Computed values

HSE06 + spin-orbit coupling gives electrons in Na3TaF8 (space group C2/c) (remark: The electrons are so heavy that they may hop rather than move in bands, which the calculation assumes) a S at carrier concentration 1e+18 cm⁻³ and T = 900 K of -808 uV/K, a S at carrier concentration 1e+19 cm⁻³ and T = 900 K of -609 uV/K, a S at carrier concentration 1e+20 cm⁻³ and T = 900 K of -410 uV/K and a S at carrier concentration 1e+21 cm⁻³ and T = 900 K of -207 uV/K.
r²SCAN with HSE06 band edges gives As on P's site in Ga4AsP3 (space group P-43m) (in the growth that favours it most) an E_f(q = 0, E_F = E_VBM) of -0.01 eV.